Calculations on Ti3ZrAs2 (I4mm, No. 107) with r²SCAN yield a distance to the convex hull of 20 meV atom⁻¹, a cohesive energy of the solid of 5.25 eV/atom, a D(EF) of 0.51 per eV per atom, a bare Sommerfeld coefficient of 7.26 mJ/(mol K²) and a mass density of 6.31 g/cm3.